DFT-r2SCAN gives ilmenite NaSbO3 (R-3) (at 300 kelvin) a lattice thermal conductivity of 9.0 W/(m K), an isotopically pure lattice thermal conductivity of 9.1 W/(m K), a lattice thermal conductivity in 100 nm grains of 5.8 W/(m K), a lattice thermal diffusivity of 3.7 mm²/s, an isochoric heat capacity of 2.42 MJ/(m³ K) and a heat capacity weighted anharmonic linewidth percent of frequency of 1.3.